1. Fr2KGa3F12 (space group R-3m): r2SCAN energy above hull 0.0 meV/atom, density 5.12 g/cm³, formation energy with spin-orbit coupling -3.021 eV/atom
2. FrNa2PS4 (space group I-42m): r2SCAN+rVV10 energy above hull 35 meV/atom, density 3.25 g/cm³, formation energy with spin-orbit coupling -1.070 eV/atom
3. Ca3CuNi2(PO4)4 (space group C2/c): r2SCAN+U energy above hull 0.0 meV/atom, density 3.55 g/cm³
4. Tl2Np2O7 (space group C2/m): r2SCAN energy above hull 33 meV/atom, cohesive energy 5.43 eV/atom, density 8.48 g/cm³, formation energy with spin-orbit coupling -2.451 eV/atom
5. Cs2LiVSe4 (space group Fddd): r2SCAN+rVV10 energy above hull 0.0 meV/atom, cohesive energy 3.63 eV/atom, density 4.07 g/cm³
6. CsNdS4 (space group P4/nbm): r2SCAN+rVV10 (remark: 4f levels left out) energy above hull 10 meV/atom, density 4.22 g/cm³
7. C22H14Cl2O (space group Pc): r2SCAN+rVV10 energy above hull 233 meV/atom, cohesive energy 5.33 eV/atom, density 1.48 g/cm³
8. Sr2(OH)2ICl (space group P3m1): r2SCAN energy above hull 15 meV/atom, cohesive energy 4.24 eV/atom, density 3.74 g/cm³, formation energy with spin-orbit coupling -2.177 eV/atom
9. Ge3As2P (space group C2/m): r2SCAN+rVV10 energy above hull 1 meV/atom, cohesive energy 3.68 eV/atom, density 4.83 g/cm³
10. ScMoO4F (space group C2/m): r2SCAN energy above hull 19 meV/atom, cohesive energy 6.08 eV/atom, density 3.19 g/cm³
11. Ra2CmO4 (space group Pbam): r2SCAN energy above hull 66 meV/atom, cohesive energy 5.39 eV/atom, density 9.27 g/cm³, net moment 0.00 μB per formula unit, formation energy with spin-orbit coupling -2.841 eV/atom
12. FrBi2F7 (space group Cmmm): r2SCAN energy above hull 12 meV/atom, density 6.46 g/cm³, formation energy with spin-orbit coupling -2.559 eV/atom
13. Li2CrVO4 (space group C2/m): r2SCAN+U energy above hull 2 meV/atom, density 4.24 g/cm³
14. Zr(SeO4)2 (space group Pnma): r2SCAN energy above hull 31 meV/atom, cohesive energy 4.48 eV/atom, density 4.32 g/cm³
15. SrMg2NiF8 (space group Cmmm): r2SCAN+U energy above hull 94 meV/atom, density 3.74 g/cm³
16. SrMn3(P2O7)2 (space group P21/c): r2SCAN+U energy above hull 0.0 meV/atom, density 3.69 g/cm³
17. C9H14O5 (space group P2_1): r2SCAN+rVV10 energy above hull 191 meV/atom, cohesive energy 4.58 eV/atom, density 1.43 g/cm³
18. Cs2PaIBr5 (space group I4mm): r2SCAN+rVV10 energy above hull 5 meV/atom, cohesive energy 3.80 eV/atom, density 4.82 g/cm³, formation energy with spin-orbit coupling -1.878 eV/atom
19. Cu3AsS3 (space group C2/c): r2SCAN energy above hull 57 meV/atom, cohesive energy 3.58 eV/atom, density 4.85 g/cm³; vs experimental value: Cu3AsS3 (I-43m): density 4.5 g/cm³ (approximate)
20. Th3PuO8 (space group R-3m): r2SCAN+U energy above hull 8 meV/atom, density 10.34 g/cm³
21. TiC5H5Cl3 (space group P2_1/m): r2SCAN+rVV10 energy above hull 108 meV/atom, cohesive energy 4.79 eV/atom, density 1.87 g/cm³
22. chalcopyrite magnesium germanium phosphide: r2SCAN energy above hull 4 meV/atom, cohesive energy 3.49 eV/atom, density 2.99 g/cm³; vs experimental value: MgGeP2 (sphalerite, F-43m): density 2.92 g/cm³ (298 K, X-ray)
23. V3BrCl7 (space group Cm): r2SCAN+U+rVV10 energy above hull 12 meV/atom, density 3.10 g/cm³
24. Cs3Tl3VI8 (space group R-3m): r2SCAN+U+rVV10 energy above hull 82 meV/atom, density 4.65 g/cm³, formation energy with spin-orbit coupling -1.049 eV/atom